Computed values

Calculations on NiSb2Si2O10 (P21/c) with r²SCAN+U (remark: the magnetic order is undecided) yield a total spin moment per formula unit of 2.00 μB.
Calculations on NaReF6 (No. 166) with r2SCAN (remark: another spin order may be lower) yield a net moment of 2.0 μB/formula unit.
Calculations on FeSbO3 (No. 148) with r²SCAN+U yield a total magnetic moment per formula unit of 0.00 μB.
Calculations on MgTiSb2F12 (No. 143) with r²SCAN+rVV10 yield a total spin moment of 0.00 μB/formula unit.
Calculations on Rb16K7AgRh8Cl48 (No. 164) with HSEsol yield a total magnetic moment of 0.00 μB/formula unit.
With LDA, we obtain for ZrMnSi2 (No. 31) (remark: another spin order may be lower) a magnetic moment per formula unit of 0.93 μB.
With HSE06, we obtain for Hf2GeN4 (No. 62) a total spin moment per formula unit of 0.00 μB.
Calculations on La3MnO3NTe (No. 129) with r2SCAN yield a magnetic moment of 0.00 μB per formula unit.
Calculations on Mn3Co3Ga2 (P-4m2) with r2SCAN yield a magnetic moment per formula unit of 6.07 μB.
With HSE12s, we obtain for CoAu7 (No. 139) a total spin moment per formula unit of 0.00 μB.
With SOGGA, we obtain for FePt4Pd3 (I4/mmm) a total magnetic moment of 5.20 μB/formula unit.
Calculations on RbK2AuSi4 (No. 59) with r²SCAN+rVV10 yield a net magnetic moment of 0.00 μB/formula unit.
Calculations on Cs2CuSb (Cmcm) with HSEsol yield a total spin moment per formula unit of 0.00 μB.
Calculations on BeSb2 (No. 166) with r²SCAN+rVV10 yield a net moment of 0.00 μB/formula unit.
Calculations on MnIr4Al3 (No. 47) with r2SCAN yield a total spin moment per formula unit of 0.00 μB.
Calculations on Yb2Ti2O7 (No. 227) with PBEsol yield a net magnetic moment of 2.00 μB/formula unit.